Simulation summary

At the r2SCAN+D3(BJ) level, S$_{2}$Se$_{4}$Sn$_{2}$Ti (C2/m) shows a unit cell volume of 432.1 Å³ and a number of atoms in the cell of 18.
According to PBEsol, PbS$_{3}$SnZn (P3m1) has a volume of the conventional unit cell (6 atoms) of 130.2 Å³.
At the r2SCAN level, RhBe2Al4 (Cmcm) shows a cell volume V of 384.2 Å³ and a number of atoms in the cell of 28.
At the MACE-MPA-0 (machine-learned potential) level, Ba2SrO3 (Immm) shows a volume of the conventional unit cell (12 atoms) of 244.6 Å³ and a volume per atom of 20.38 Å³.
According to r2SCAN, AuCu (Pmma) has a unit-cell volume of 58.16 Å³ and a number of atoms in the cell of 4.
At the r2SCAN level, AlAs$_{4}$Ga$_{5}$Sb$_{2}$ (P1) shows a unit cell volume of 296.6 Å³ and a number of formula units Z of 1.
At the PBEsol level, AlGaPd (Pnma) shows a volume of the unit cell of 204.0 Å³, a number of formula units Z of 4 and a volume per atom of 17.00 Å³.
According to PBEsol, Be$_{4}$S$_{3}$Se (P$\bar{4}$3m) has a cell volume V of 118.7 Å³ and a number of formula units Z of 1.
At the HSE06 level, F$_{6}$GeSr (Fm$\bar{3}$m) shows a cell volume V (Z = 4) of 598.3 Å³ and a volume per atom of 18.70 Å³.
At the r2SCAN level, N$_{5}$NbV$_{3}$ (Cm) shows a cell volume V of 177.4 Å³, a number of atoms in the cell of 18 and a volume per atom of 9.857 Å³.
According to PBEsol, CuNi$_{3}$O$_{14}$V$_{4}$ (P1) (remark: doubtful) has a unit-cell volume of 283.3 Å³ and a number of formula units Z of 1.
At the LDA level, niccolite (AsNi) shows a unit cell volume (Z = 2) of 54.03 Å³.
At the MS1 level, LiNbO3-type LiO$_{3}$Ta shows a volume of the conventional unit cell (hexagonal axes) of 317.6 Å³ and a number of atoms in the cell of 30.
According to r2SCAN, Ta4AlC3 (P63/mmc) has a cell volume of 204.8 Å³ and a number of atoms in the cell of 16.
According to SOGGA11, Be2Si2AsP3 (Pm) has a volume of the conventional unit cell of 136.3 Å³ and a number of formula units Z of 1.
At the PET-OMat-S (machine-learned potential) level, AuC$_{2}$PV$_{4}$ (P$\bar{6}$m2) shows a volume of the unit cell of 95.12 Å³ and a number of atoms in the cell of 8.
At the PET-OMat-S (machine-learned potential) level, AuSbSn$_{2}$ (P$\bar{3}$m1) shows a conventional cell volume (4 atoms) of 110.4 Å³.
According to r2SCAN, InTi$_{6}$Zn$_{5}$ (Immm) has a unit cell volume of 384.7 Å³, a number of atoms in the cell of 24 and a volume per atom of 16.03 Å³.
According to r2SCAN+rVV10, AlSiTe (R$\bar{3}$m) has a unit-cell volume (hexagonal axes) of 488.2 Å³ and a number of formula units Z of 6.
According to r2SCAN, A15 IrNb$_{3}$ has a cell volume V (8 atoms) of 136.5 Å³.
At the HSEsol level, Ba$_{3}$H$_{2}$Lu$_{2}$O$_{5}$ (P4/nmm) shows a unit cell volume of 403.9 Å³ and a number of atoms in the cell of 24.
At the PET-OMAD-S (machine-learned potential) level, BiI$_{6}$InK$_{2}$ (Fm$\bar{3}$m) shows a unit-cell volume (Z = 4) of 1856 Å³.
According to PBEsol, O$_{9}$Pb$_{3}$SnZr$_{2}$ (P4mm) has a volume of the conventional unit cell (Z = 1) of 212.9 Å³.
According to PBE, Ni3Te2 (P21/m) has a cell volume V of 177.2 Å³ and a number of formula units Z of 2.
According to WC, Ga$_{2}$LaSr (Amm2) has a cell volume of 226.0 Å³ and a number of atoms in the cell of 8.
According to r2SCAN+U, CaFe$_{14}$Mn$_{2}$O$_{24}$ (C2/m) has a volume of the conventional unit cell of 929.1 Å³ and a number of formula units Z of 2.
According to r2SCAN+SOC, CNS$_{2}$Y$_{4}$ (P2/m) has a unit-cell volume of 146.5 Å³ and a number of formula units Z of 1.
At the HSE06 level, Al$_{2}$Ga$_{2}$InP$_{5}$ (I$\bar{4}$m2) shows a unit-cell volume of 428.2 Å³, a number of formula units Z of 2 and a volume per atom of 21.41 Å³.
According to r2SCAN, tetragonal Na3PS4 (P-421c) has a unit cell volume (Z = 2) of 341.1 Å³.
At the r2SCAN+rVV10 level, Magnéli phase O$_{9}$V$_{5}$ (P$\bar{1}$) shows a unit cell volume (28 atoms) of 276.9 Å³.
At the PET-OMAD-S (machine-learned potential) level, Al$_{4}$As$_{3}$Bi (Amm2) shows a cell volume of 398.7 Å³ and a number of formula units Z of 2.
At the r2SCAN level, Ag$_{5}$Ga$_{3}$Te$_{8}$ (P$\bar{4}$) shows a unit cell volume (Z = 1) of 492.3 Å³.